Simulation summary

r²SCAN+rVV10 run on rhombohedral CaIn2P2 (#166) finished: constant-volume specific heat (Cv, 298 K) = 0.348 J g⁻¹ K⁻¹